Calculated properties

1. Zn$_3$Al$_2$Cr$_{12}$Se$_{24}$ (I-4m2, no. 119): r²SCAN energy above the convex hull 4 meV/atom, cohesion energy 3.66 eV/atom, crystal density 5.26 g/cm³
2. MgV$_4$O$_{10}$ (Pm, no. 6): r2SCAN+U V 3d orbital occupancy per atom 2.9, barycentre of the filled part of the V 3d band referenced to the valence band edge E$_v$ -4.43 eV, O 2p orbital occupancy per atom 4.8, barycentre of the filled part of the O 2p band referenced to the valence band edge E$_v$ -4.06 eV
3. arsenopyrite-type FeAsSe(010), 5.8 Å slab: DFT-LDA E$_{vac}$ − E$_{CBM}$ 4.7 eV
4. Ta$_2$Nb$_3$Mo$_2$ (R-3m, no. 166): r²SCAN intraband plasma frequency 6.09 eV, rms electron group velocity at E$_F$ 5.01 ×10⁵ m/s, ρ·λ 7.25 ×10⁻¹⁶ Ω m²
5. CaPS2Br (C2/m): PET-MAD-S 1.6+D3(BJ) (machine-learned potential) softest optical mode frequency at q = 0 (negative if unstable) -109.3 cm-1
6. CuAlSeS (I212121), at 600 K: r²SCAN lattice thermal conductivity along the a axis 2.4 W m-1 K-1, lattice thermal conductivity along [010] 2.3 W m-1 K-1, κ$_{lat}$ (c axis) 2.4 W m-1 K-1
7. Ba3Cd3SbAs2H3 (R3), on the lattice of Ba3Mg3SbAs2H3: HSE calculated lowest direct bandgap 1.849 eV
8. a-Zr$_{18.18}$Al$_{18.18}$O$_{63.64}$, Al-site Nb, site-averaged, E$_F$ at the VBM, referenced to bcc Nb and fcc Al: r²SCAN (remark: the same calculation in HSE06 failed its lab check; a learned potential made the glass) ΔE$_f$ (charge state +2) -2.64 eV, ΔE$_f$ (charge state +1) -0.03 eV, ΔE$_f$ (charge state 0) 3.27 eV, ΔE$_f$ (charge state -1) 6.89 eV
9. BaPdF$_5$ (P-1, no. 2): r²SCAN C44 23.3 GPa, C55 27.0 GPa, C66 18.2 GPa, C14 9.1 GPa, C15 -4.6 GPa, C16 -1.9 GPa
10. Pd$_3$S (Cmcm, no. 63): r²SCAN mean coefficient of linear thermal expansion at 100 K 7.9 ppm/°C, mean coefficient of linear thermal expansion at 200 K 10.2 ppm/°C, mean coefficient of linear thermal expansion at 300 K 10.9 ppm/°C, mean coefficient of linear thermal expansion at 400 K 11.2 ppm/°C, mean coefficient of linear thermal expansion at 500 K 11.4 ppm/°C, mean coefficient of linear thermal expansion at 700 K 11.6 ppm/°C
11. LaY2ZrO (P4/mmm): r²SCAN ħω_p (intraband, unscreened) 3.53 eV, smallest principal value of unscreened ħω_p 3.42 eV, energy of the lowest-lying plasmon 8.29 eV, Q$_{LSP}$ (−ε′/ε″) at 633 nm 0.40, solar absorptance at zero transmittance 37 %, luminous transmittance of a 10 nm thick film 26 %
12. NaLiGaI$_3$ (P2$_1$/m, no. 11): r2SCAN+rVV10 calculated smallest direct gap 3.14 eV, calculated band-gap energy (incl. SOC) 3.07 eV
13. CaRhO3 (P6322): r²SCAN density of states at the Fermi level 0.30 per eV per atom
14. Y$_2$IrCo (P4/mmm, no. 123): revTPSS ΔH$_f$ -0.4 eV/atom
15. Sr$_2$CoSi$_2$O$_7$(100) (P-42$_1$m, no. 113), O termination above Sr, from the bulk band edges: HSE E$_{vac}$ − E$_{CBM}$ 1.9 eV
16. AgAu2Zn8 (Immm): r²SCAN CIE 1976 lightness 87, CIE a* 4, CIELAB yellow-blue coordinate b* 4, C*$_{ab}$ 5
17. Pnnm NiSb2(110) on P213 PtAl(110): r2SCAN+rVV10 work of separation 2.56 J/m², minimum atom–atom distance between film and substrate 2.41 Å, interfacial contact potential -0.118 eV
18. La$_6$Rh$_2$N (P2$_1$/c, no. 14): r²SCAN principal EFG component V$_{zz}$ at the Rh site 14.5 ×10²¹ V/m², η$_Q$(Rh) 0.23, principal EFG component V$_{zz}$ at the N site -0.85 ×10²¹ V/m², η$_Q$(N) 0.12, magnitude of the N quadrupole coupling constant 0.419 MHz, N NQR frequency ν$_{NQR}$ (highest line) 0.327 MHz
19. Mo$_6$ZnSi (Pm-3, no. 200): GGA-PBEsol softest optical mode frequency at q = 0 (negative if unstable) 156.9 cm-1, electron-phonon coupling strength λ 0.380, electron mean free path at 300 K 6.254 nm
20. La4O3N2 (C2/m): r2SCAN shifted to the HSE06 gap refractive index in the long-wavelength limit 2.25, high-frequency relative permittivity 5.07, n(589 nm) 2.36, long-wavelength Δn 0.051, Δn(589 nm) 0.058, threshold energy for direct absorption of 1 per micrometer 3.26 eV
21. Ag2CuInS4 (C2): GGA-PBEsol density of states within about 0.4 eV of the Fermi energy 0.609 states/eV per atom
22. Ca$_2$LaTaO$_6$(010) (C2/m, no. 12), 8.8 Å slab: HISS (remark: doubtful: the cells may differ in a second way, such as a distortion that only some of them made, so their differences needn't come from the stated change) calculated lowest direct bandgap 4.338 eV
23. RhSbSe$_4$ (C2/m, no. 12), nanosheet, thickness 1 layer: PET-MAD-S 1.6+D3(BJ) (machine-learned potential) energy of cleavage 0.4 J/m²
24. tetragonal YOF (P4/nmm), holes: HSE06 with spin–orbit coupling (PF/τ)_max (300 K) 53 ×10¹⁰ W/(m K² s), (PF/τ)_max (600 K) 89 ×10¹⁰ W/(m K² s), (PF/τ)_max (900 K) 110 ×10¹⁰ W/(m K² s)
25. high-temperature clinoenstatite (magnesium metasilicate) (C2/c, no. 15): r²SCAN high-frequency edge of the phonon DOS 1159 cm-1, ω$_{LO}$,max at Γ 1147 cm-1, mean phonon frequency 497 cm-1, Debye temperature from the mean phonon frequency 954 K, width of the largest phonon bandgap 129 cm-1, vibrational zero-point energy 92.5 meV/atom; vs measured: MgSiO3 (enstatite, Pbca): Debye temperature 719 K
26. UNi$_4$In (F-43m, no. 216): r²SCAN In 5s orbital occupancy per atom 1.1, DOS-weighted average of E − E$_F$ over occupied In 5s states -6.27 eV, In 5p orbital occupancy per atom 2.1, DOS-weighted average of E − E$_F$ over occupied In 5p states -3.49 eV
27. BiV$_x$As$_{1-x}$O$_4$ (x = 0.25) (I4$_1$/a, no. 88), randomly substituted solid solution: HSE calculated band-gap energy (incl. SOC) 3.63 eV
28. CuMgCrTe$_3$ (P3m1, no. 156): r2SCAN+rVV10 (remark: the magnetic order is undecided) maximum local magnetic moment 3.53 μ_B, magnetization 0.25 T, absolute DOS spin polarization at E$_F$ 60 %, energy change from FM to the most stable non-FM ordering 0.0 meV per magnetic atom
29. Y2Cu2Se (R-3m): r²SCAN principal EFG component V$_{zz}$ at the Y site -4.33 ×10²¹ V/m², η$_Q$(Y) 0.00, principal EFG component V$_{zz}$ at the Cu site 4.37 ×10²¹ V/m², η$_Q$(Cu) 0.00, magnitude of the Cu quadrupole coupling constant 23.3 MHz, Cu NQR frequency ν$_{NQR}$ (highest line) 11.6 MHz
30. Ag$_3$Ga$_2$Sn (Cmcm, no. 63): r²SCAN Ag 4d orbital occupancy per atom 9.7, DOS-weighted average of E − E$_F$ over occupied Ag 4d states -5.30 eV, Ga 4s orbital occupancy per atom 1.4, DOS-weighted average of E − E$_F$ over occupied Ga 4s states -5.94 eV, Ga 4p orbital occupancy per atom 2.2, DOS-weighted average of E − E$_F$ over occupied Ga 4p states -3.36 eV
31. Fm-3m InTe(111) on P6/mmm YSi2(10-11): r2SCAN+rVV10 work of separation 0.883 J/m², minimum atom–atom distance between film and substrate 2.70 Å, interfacial contact potential 0.0375 eV
32. Ti$_3$Pt (Pm-3n, no. 223): r²SCAN high-frequency edge of the phonon DOS 320 cm-1, mean phonon frequency 181 cm-1, Debye temperature from the mean phonon frequency 347 K, width of the largest phonon bandgap 0 cm-1, vibrational zero-point energy 33.6 meV/atom, specific heat at constant volume at 298 K 0.275 kJ/(kg K)